Computed values

| formula | symmetry | experiment | functional | result |
|---|---|---|---|---|
| tetragonal VFe2Co | P4/mmm, No. 123 | - | r2SCAN | magnetisation 1.24 T; spin polarisation at Fermi level -24 % |
| trigonal FeSnIrO6 | P-31c, No. 163 | - | r2SCAN+U | magnetisation 0.35 T; spin polarisation at Fermi level 100 % |
| cubic Sr2CaRuO6 | Fm-3m, No. 225 | - | r2SCAN | magnetisation 0.17 T; spin polarisation at Fermi level 100 % |
| Pb2EuAtF5 | P4/nmm | - | r2SCAN | magnetisation 0.46 T |
| hexagonal Sr5Pa3O12 | P-62m, No. 189 | - | r2SCAN | magnetisation 0.036 T; spin polarisation at Fermi level 100 % |
| monoclinic ferroferric oxide | P2_1, No. 4 | Fe3O4 (Fd-3m): saturation magnetisation = 0.603 T (bulk value) | r2SCAN+U | magnetisation 0.77 T |
| monoclinic VNi3Ir | Cm, No. 8 | - | r2SCAN | magnetisation 0.31 T; spin polarisation at Fermi level -50 % |
| rhombohedral Rb3Ce3ZrS8 | R-3m, No. 166 | - | r2SCAN+rVV10 | magnetisation 0.026 T |
| orthorhombic Gd2Cu2Tl | Cmmm, No. 65 | - | r2SCAN | magnetisation 1.61 T; spin polarisation at Fermi level 20 % |
| tetragonal NpCr2Si2 | I4/mmm, No. 139 | - | r2SCAN | magnetisation 0.49 T |
| tetragonal Ni4Pt3 | I4/mmm, No. 139 | - | r2SCAN | magnetisation 0.51 T; spin polarisation at Fermi level -56 % |
| rhombohedral Ag6ScF12 | R-3, No. 148 | - | r2SCAN | magnetisation 0.12 T; spin polarisation at Fermi level -100 % |
| monoclinic PuTiBr6 | C2/m, No. 12 | - | r2SCAN+U+rVV10 | magnetisation 0.28 T |
| tetragonal lithium hexafluoroiridate(IV) | P4_2/mnm, No. 136 | - | r2SCAN | magnetisation 0.12 T |